WC predicts that AuLaS<sub>2</sub> [C2/m, no. 12] (remark: doubtful) has a hole mass (harmonic mean over directions) of 0.672 m_e.

r2SCAN gives Cu<sub>10</sub>Ge<sub>3</sub> [P6<sub>3</sub>/m, no. 176] an interband ε2 (0.5 eV) of 62, an interband ε2 (0.75 eV) of 43, an interband ε2 (1 eV) of 28, an interband ε2 (1.25 eV) of 28, an interband ε2 (1.5 eV) of 34 and an interband ε2 (2 eV) of 22.

r2SCAN gives Ta<sub>2</sub>Sc<sub>5</sub>B<sub>12</sub> [C2/m, no. 12] a formation energy of -0.90 eV/atom.

HSE06 predicts that Au<sub>3</sub>Ba<sub>4</sub>Br [Cmmm, no. 65] has a calculated band gap of 0.00 eV.

r2SCAN predicts that Ga<sub>5</sub>Ni<sub>6</sub>Mn [Cmmm, no. 65] has a log moment slope with log volume of 0.38 and a hydrostatic bulk modulus of 171 GPa.

HSE06 predicts that Li<sub>6</sub>TeS<sub>2</sub> [I4/mmm, no. 139] has a calculated band gap of 3.14 eV.

r2SCAN predicts that HfSc<sub>2</sub>S<sub>4</sub> [Cmmm, no. 65] has a shear modulus of 55.0 GPa, a Young's modulus of 134 GPa, a Poisson ratio of 0.22, a density of 4.77 g/cm³, a hydrostatic bulk modulus of 79.0 GPa and a universal anisotropy index of 0.42.

r2SCAN gives CaLaIn [P63/mmc] a shear modulus of 26.5 GPa, a Young's modulus of 65.2 GPa, a Poisson ratio of 0.23, a density of 5.05 g/cm³, a hydrostatic bulk modulus of 39.9 GPa and a universal anisotropy index of 0.29.

Meep, on PBEsol gives Ir<sub>6</sub>Sc<sub>2</sub>B [Fm-3m, no. 225] (gap: HSE06, wavelength: 365, period: 100, width: 30, height: 150) a wire-grid extinction ratio at 365 nm of 42.2 dB and a wire-grid transmittance at 365 nm of 63 %.

r2SCAN predicts that PtRhLa<sub>2</sub>Si<sub>4</sub> [Amm2, no. 38] has a formation energy of -0.97 eV/atom.

r²SCAN+U gives CoKSbF<sub>6</sub> [P3, no. 143] a calculated least direct gap of 3.82 eV and a calculated band gap with spin-orbit coupling of 3.73 eV.

PBE0 gives CdSnPb<sub>2</sub>Se<sub>4</sub> [Pm, no. 6] a calculated smallest direct gap of 2.589 eV.

r2SCAN predicts that ferroelectric perovskite TiCdO<sub>3</sub> [Pna2<sub>1</sub>, no. 33] has a bulk modulus of 169 GPa. Experiment gives TiCdO3 (phase not stated) a bulk modulus of 214 GPa.

r2SCAN predicts that H<sub>8</sub>NC<sub>3</sub>Cl [P2<sub>1</sub>/c, no. 14] (uniaxial [010] strain of +2.4%) has a longest distance from H to its first shell of neighbours of 1.096 Å.

r2SCAN gives Al<sub>4</sub>Au<sub>3</sub>MgSr<sub>2</sub> [P-4m2, no. 115] an electrons per atom (filled shells, Au 5d) of 9.6, a band centre from the Fermi level (filled shells, Au 5d) of -5.28 eV, an electrons per atom (filled shells, Al 3p) of 2.7 and a band centre from the Fermi level (filled shells, Al 3p) of -2.53 eV.

r²SCAN + SOC predicts that mobile electrons in C<sub>12</sub>H<sub>10</sub>Cl<sub>2</sub>HgN<sub>2</sub>O<sub>4</sub> [P-1, no. 2] (remark: The electrons are so heavy that they may hop rather than move in bands, which the calculation assumes) has a Seebeck coefficient at 600 K (doping 1e+18 per cm³) of -728 μV/K, a Seebeck coefficient at 600 K (doping 1e+19 per cm³) of -529 μV/K, a Seebeck coefficient at 600 K (doping 1e+20 per cm³) of -332 μV/K and a Seebeck coefficient at 600 K (doping 1e+21 per cm³) of -145 μV/K.